Mg6PdCu2 [Immm]
functional: r2SCAN
interband ε2 (3 eV): 5.6
interband ε2 (5 eV): 2.6

LuThPt₂ [Amm2]
functional: r2SCAN
interband ε2 (0.5 eV): 78
interband ε2 (0.75 eV): 45
interband ε2 (1 eV): 28
interband ε2 (1.25 eV): 23
interband ε2 (1.5 eV): 17
interband ε2 (2 eV): 10